DFT results

* CuSi (P6₃/mmc): PBEsol+D3(BJ) cell volume 64.59 Å³, number of formula units Z 2, volume per atom 16.15 Å³
* ordered TaGa₀.₅Al₀.₅ (Cmmm): GGA-PBE unit cell volume (8 atoms) 133.7 Å³
* Pt₃ReY₂Si₄ (P-4m2): DFT-LDA unit cell volume (10 atoms) 166.4 Å³
* Zn₆HgTe₇ (R3m): Stillinger-Weber (force field) unit cell volume (hexagonal axes, Z = 3) 1222 Å³
* Al₃Ga₂PdMg₃ (P-62m): PET-MAD-S 1.6 (machine-learned potential) unit cell volume 159.3 Å³, number of atoms in the cell 9, volume per atom 17.70 Å³
* Cd₃Mg₂S₄Se (Imm2): HSE volume of the unit cell 500.2 Å³, number of formula units Z 2
* SnAg₄Sb (P4/mmm): r2SCAN+SOC unit-cell volume 122.1 Å³, number of formula units Z 1, volume per atom 20.36 Å³
* LiNbO3-type SnZnO₃: PET-MAD-S 1.6 (machine-learned potential) unit cell volume (hexagonal axes) 337.9 Å³, number of formula units Z 6, volume per atom 11.26 Å³
* HgCs₂SiO₄ (C2): r2SCAN+rVV10 unit cell volume 294.7 Å³, number of atoms in the cell 16
* Cd₂₃Mg₈SrSe₃₂ (P-42m): HSEsol volume of the conventional unit cell (64 atoms) 1777 Å³, volume per atom 27.77 Å³
* PdCo₄ (R-3m): MACE-MPA-0 (machine-learned potential) unit-cell volume (hexagonal axes) 179.9 Å³, number of formula units Z 3
* ScFeBi₂O₆ (P2₁): r2SCAN+U unit cell volume 261.2 Å³, number of formula units Z 2, volume per atom 13.06 Å³
* AgNCO (Cmcm): r2SCAN+D3(BJ) conventional cell volume 234.6 Å³, number of atoms in the cell 16, volume per atom 14.66 Å³
* AlIn₅As₆ (R3): r²SCAN unit-cell volume (hexagonal axes, Z = 3) 987.6 Å³
* AgSi₄ (Fmmm): GGA-PBEsol unit cell volume (20 atoms) 346.5 Å³
* Al₄CdMgS₈ (F-43m): PET-OMAD-S (machine-learned potential) unit cell volume (56 atoms) 1062 Å³, volume per atom 18.96 Å³
* VTl₃SeS₃ (R3m): PET-OMat-S (machine-learned potential) unit-cell volume (hexagonal axes) 697.8 Å³, number of formula units Z 3
* Mn2NiCuSb2 (P-4m2): GGA-PBEsol cell volume 103.1 Å³, number of formula units Z 1
* KLaSn2O6 (P4/mmm): SevenNet-0 (machine-learned potential) cell volume (10 atoms) 138.5 Å³
* ZnCdSrSi₂ (I-4m2): SCAN unit cell volume 205.8 Å³, number of formula units Z 2
* ZnHgMgS₃ (Imm2): DFT-LDA volume of the conventional unit cell 263.2 Å³, number of atoms in the cell 12, volume per atom 21.93 Å³
* AlVCo₂ (Fm-3m): r²SCAN unit cell volume (16 atoms) 187.2 Å³
* monoclinic NbAlO₄: HSE unit cell volume (Z = 4) 279.8 Å³, volume per atom 11.66 Å³
* Ba2NpVS6 (C2/m): r²SCAN unit-cell volume (Z = 2) 487.2 Å³